Formula & Symmetry & System & Theory & Remark & Result \\
\hline
Mg$_4$ZrN$_4$ & P-1, triclinic & vacant Zr site & HSE06 hybrid DFT & further charges may be stable & (4+/2+) level relative to the valence band maximum 0.74 eV; (4+/2+) level's depth below the conduction band minimum 1.66 eV; (2+/1+) level relative to the valence band maximum 1.39 eV; (2+/1+) level's depth below the conduction band minimum 1.02 eV; (1+/0) level relative to the valence band maximum 1.98 eV; (1+/0) level's depth below the conduction band minimum 0.43 eV \\
LaSi$_3$N$_5$ & P2$_1$2$_1$2$_1$, orthorhombic & - & r2SCAN meta-GGA & signs depend on the cell's orientation & linear electro-optic coefficient r$_{41}$ 0.55 pm/V; linear electro-optic coefficient r$_{52}$ 0.52 pm/V; linear electro-optic coefficient r$_{63}$ 0.52 pm/V \\